We ran r²SCAN on Al₁₁RhY (No. 12) and found that its perceptual lightness L* is 88, its color coordinate a* is 1, its CIELAB b* is 1 and its C* value in CIELAB color space is 2.

We ran r²SCAN on ZnAu₂Ba (No. 166) and found that its perceptual lightness L* is 81, its color coordinate a* is 0.00, its CIELAB b* is 6 and its C* value in CIELAB color space is 6.

We ran r²SCAN on Au₄TiZr₃ (No. 99) and found that its perceptual lightness L* is 79, its color coordinate a* is 1, its CIELAB b* is 1 and its C* value in CIELAB color space is 1.

We ran r²SCAN on NbAgAu (P4/nmm) and found that its perceptual lightness L* is 84, its color coordinate a* is 1, its CIELAB b* is 4 and its C* value in CIELAB color space is 4.

We ran r²SCAN on InRh₅Ta₄ (No. 123) and found that its perceptual lightness L* is 80, its color coordinate a* is -3, its CIELAB b* is 2 and its C* value in CIELAB color space is 4.

We ran r²SCAN on Zr₃GeB (No. 63) and found that its perceptual lightness L* is 72, its color coordinate a* is 4, its CIELAB b* is 3 and its C* value in CIELAB color space is 5.

We ran r²SCAN on Zn₄MgCa₅ (No. 123) and found that its perceptual lightness L* is 80, its color coordinate a* is 0.00, its CIELAB b* is 0.00 and its C* value in CIELAB color space is 1.

We ran r²SCAN on Ca3MgSc3Se8 (R-3m) and found that its perceptual lightness L* is 53, its color coordinate a* is 1, its CIELAB b* is -9 and its C* value in CIELAB color space is 9.

We ran r²SCAN on Al₃Zn₂Ag₇ (No. 10) and found that its perceptual lightness L* is 88, its color coordinate a* is 1, its CIELAB b* is 1 and its C* value in CIELAB color space is 1.

When Pt₄NiCo₃ (No. 139) is calculated with r²SCAN, the perceptual lightness L* is 84, the color coordinate a* is 1, the CIELAB b* is 0.00 and the C* value in CIELAB color space is 1.

We ran r²SCAN on RhNi₂Fe (No. 139) and found that its perceptual lightness L* is 85, its color coordinate a* is 1, its CIELAB b* is -1 and its C* value in CIELAB color space is 1.

We ran r²SCAN on LaBeH5 (Imm2) and found that its perceptual lightness L* is 55, its color coordinate a* is 0.00, its CIELAB b* is -2 and its C* value in CIELAB color space is 2.

We ran r²SCAN on Ga₂Pd₆As (No. 189) and found that its perceptual lightness L* is 81, its color coordinate a* is -4, its CIELAB b* is 6 and its C* value in CIELAB color space is 7.

We ran r²SCAN on Sn₂Pt₅Ba (No. 71) and found that its perceptual lightness L* is 83, its color coordinate a* is -3, its CIELAB b* is 7 and its C* value in CIELAB color space is 8.

When SrPdGa11 (C2/m) is calculated with r²SCAN, the perceptual lightness L* is 90, the color coordinate a* is 0.00, the CIELAB b* is 0.00 and the C* value in CIELAB color space is 0.00.

We ran r²SCAN on C14 Laves phase Tc₂Y and found that its perceptual lightness L* is 83, its color coordinate a* is 0.00, its CIELAB b* is 2 and its C* value in CIELAB color space is 2.

When MgRhPtAl (F-43m) is calculated with r²SCAN, the perceptual lightness L* is 77, the color coordinate a* is 0.00, the CIELAB b* is 13 and the C* value in CIELAB color space is 13.

When tetrahedrite Cu₁₂Sb₄S₁₃ is calculated with r²SCAN, the perceptual lightness L* is 64, the color coordinate a* is -2, the CIELAB b* is -2 and the C* value in CIELAB color space is 4.

We ran r²SCAN on In₄Pd₄Ba₃ (No. 71) and found that its perceptual lightness L* is 73, its color coordinate a* is 9, its CIELAB b* is -6 and its C* value in CIELAB color space is 11.

We ran r²SCAN on Hf2Pt9Al (P4/mmm) and found that its perceptual lightness L* is 80, its color coordinate a* is 0.00, its CIELAB b* is -2 and its C* value in CIELAB color space is 2.

When Pb₃Zr₅ (No. 193) is calculated with r²SCAN, the perceptual lightness L* is 77, the color coordinate a* is -2, the CIELAB b* is 8 and the C* value in CIELAB color space is 8.

When Sc2PdGa2 (P4/mbm) is calculated with r²SCAN, the perceptual lightness L* is 77, the color coordinate a* is -5, the CIELAB b* is 5 and the C* value in CIELAB color space is 7.

When Sc6TcTl2 (P-62m) is calculated with r²SCAN, the perceptual lightness L* is 71, the color coordinate a* is 2, the CIELAB b* is -4 and the C* value in CIELAB color space is 5.

We ran r²SCAN on InAu₅La (No. 119) and found that its perceptual lightness L* is 82, its color coordinate a* is 1, its CIELAB b* is 7 and its C* value in CIELAB color space is 7.